DFT results

When monoclinic K₃Na₃FeCl₈ (C2/m) is calculated with r2SCAN+U+rVV10, the cell volume V (Z = 2) is 790.5 Å³. We ran r2SCAN+rVV10 on tetragonal Ni₅SbSe₂ (I4/mmm) and found that its cell volume V is 243.7 Å³ and its number of formula units Z is 2. We ran PET-OMAD-S (machine-learned potential) on LaAgPbSb (P4/nmm) and found that its cell volume V is 208.0 Å³, its number of atoms in the cell is 8 and its volume per atom is 26.00 Å³. When orthorhombic ordered Sn₀.₂₅Ge₀.₇₅ (Cmcm) is calculated with MACE-MPA-0 (machine-learned potential), the cell volume V is 415.3 Å³ and the number of atoms in the cell is 16. When Ti8CN4 (P-4m2) is calculated with r2SCAN meta-GGA, the cell volume V (Z = 1) is 152.0 Å³ and the volume per atom is 11.69 Å³. We ran r2SCAN meta-GGA on orthorhombic IrGe (Pnma) and found that its cell volume V (Z = 4) is 125.0 Å³. We ran r2SCAN+U on rhombohedral Fe₄AlCr₃O₁₂ (R32) and found that its cell volume V (hexagonal axes, Z = 6) is 1172 Å³. When monoclinic TiO₂ (C2/m) is calculated with r2SCAN+U, the cell volume V is 424.4 Å³ and the number of formula units Z is 12. We ran r2SCAN meta-GGA on orpiment (As2S3) (P21/c) and found that its cell volume V is 514.2 Å³ and its number of atoms in the cell is 20. We ran PET-OMAD-S (machine-learned potential) on orthorhombic Ni₃Te₂ (Cmcm) and found that its cell volume V (Z = 4) is 321.8 Å³ and its volume per atom is 16.09 Å³. When C15 LuNi₂ is calculated with r2SCAN meta-GGA, the cell volume V (24 atoms) is 343.4 Å³. When tetragonal ordered CdS₀.₆Se₀.₄ (I4̄m2) is calculated with GGA-PBEsol, the cell volume V is 520.3 Å³ and the number of atoms in the cell is 20. When rhombohedral KNi₃BiS₂ (R3̄m) is calculated with r2SCAN meta-GGA, the cell volume V (hexagonal axes) is 407.4 Å³ and the number of atoms in the cell is 21. We ran r2SCAN meta-GGA on InGaBAlAs4 (Pm) and found that its cell volume V (8 atoms) is 173.9 Å³. We ran MACE-MPA-0+D3(BJ) (machine-learned potential) on rhombohedral ScAlO₃ (R3c) and found that its cell volume V (hexagonal axes) is 293.7 Å³, its number of atoms in the cell is 30 and its volume per atom is 9.791 Å³. We ran r2SCAN meta-GGA on half-Heusler ZrIrAs (F-43m) and found that its cell volume V is 229.6 Å³ and its number of formula units Z is 4. We ran r2SCAN+rVV10 on monoclinic PbBOF₃ (P2₁/c) and found that its cell volume V is 279.6 Å³ and its number of atoms in the cell is 24. When orthorhombic Sr₃LaBi₂ (Immm) is calculated with r2SCAN meta-GGA, the cell volume V is 460.5 Å³ and the number of formula units Z is 2. We ran PBE+D3(BJ) on monoclinic WMoS₂Se₂ (Pm) and found that its cell volume V is 223.7 Å³ and its number of formula units Z is 2. We ran r2SCAN+rVV10 on hexagonal RbZnSb (P6̄m2) and found that its cell volume V is 98.82 Å³, its number of atoms in the cell is 3 and its volume per atom is 32.94 Å³. We ran r2SCAN+rVV10 on rhombohedral CsCdAl₃Sn₂Ge₆Te₄ (R3̄m) and found that its cell volume V (hexagonal axes) is 3265 Å³, its number of atoms in the cell is 102 and its volume per atom is 32.01 Å³. When Co2Al5 (R-3m) is calculated with GGA-PBEsol, the cell volume V (hexagonal axes) is 287.9 Å³, the number of atoms in the cell is 21 and the volume per atom is 13.71 Å³. When orthorhombic AgNO₂ (Imm2) is calculated with r2SCAN+rVV10, the cell volume V is 102.4 Å³ and the number of atoms in the cell is 8. We ran r2SCAN meta-GGA on HgIn4P4Te (R3m) and found that its cell volume V (hexagonal axes) is 821.8 Å³ and its number of atoms in the cell is 30.